## film of orthorhombic Hf₃AlN(001) on hexagonal ZnS(10-10) [4H polytype]
r2SCAN+rVV10 results
shortest distance across the interface: 2.12 angstrom
interfacial dipole: -0.43 eV